Crystal & Space group & System & Theory & Remark & Result \\
\hline
orthorhombic LaInOSe2 & Aem2 & - & r²SCAN & - & energy above hull (E_hull) 0.0 meV atom⁻¹; crystal binding energy relative to isolated atoms 4.90 eV atom⁻¹; density 6.13 g/cm^3 \\
trigonal Zr3NbGa2N2 & P3m1 & - & PBEsol & - & calculated electronic band gap 0.00 eV \\
β-AgCuPO4 & - & - & r²SCAN & - & formation energy from the elements -1.50 eV atom⁻¹ \\
CaSn(BO3)2 & R-3 & N on O's site & r2SCAN with HSE06 band edges & - & number of unpaired electrons per defect of charge +2 1; number of unpaired electrons per defect of charge +1 0.00; number of unpaired electrons per defect of charge 0 1; number of unpaired electrons per defect of charge -1 0.00 \\
triclinic Ca3MgPd8 & P1 & neutral Ca vacancy (V_Ca) (next to 3 Ca, 1 Mg and 12 Pd), 36-atom host supercell, chemical potentials taken from the elemental phases & HSE06 & doubtful: it includes the strain energy of another functional's geometry & defect formation energy 2.15 eV \\
trigonal Tl3NbBr2F6 & P-3m1 & - & r²SCAN & - & energy offset between the first and second valence bands 1.24 eV \\
rhombohedral Sc4MgRh2 & R-3m & - & r²SCAN & - & unscreened free-electron (Drude) plasma energy 3.23 eV; lowest principal unscreened plasma frequency 2.86 eV; lowest plasmon energy 12.40 eV; solar absorptance α_s (opaque) 50 %; visible light transmittance of a 10 nm film 38 %; hyperbolic window width 0.00 eV \\
AlBAsSb & Pmm2 & -1% biaxial strain in the (001) plane & HSE06 & - & density of states N(E) averaged over approximately E_F ± 0.2 eV 0.010 states/eV per atom \\
orthorhombic EuZrS3 & Pnma & - & r²SCAN & - & plasma energy ħω_p 0.58 eV; r.m.s. Fermi speed 0.85 ×10⁵ m/s; ρλ 229 ×10⁻¹⁶ Ω m²; minimum plasma frequency 0.19 eV; largest intraband plasma frequency 0.79 eV; resistivity × MFP along the best axis 137 ×10⁻¹⁶ Ω m² \\
rhombohedral Pt5Zn3 & R-3m & - & PBEsol & without LO-TO splitting & maximum zone-center phonon frequency (no LO-TO splitting) 217 1/cm \\
tetragonal K2Cu3Se3 & P4/nmm & - & r2SCAN+rVV10 & - & difference in %R between polarizations (λ = 633 nm) 2 points \\
cubic Yb4Rh7Sb6 & Im-3m & - & r²SCAN & - & Fermi-level density of states g(E_F) in the presence of SOC 2.20 per eV per atom \\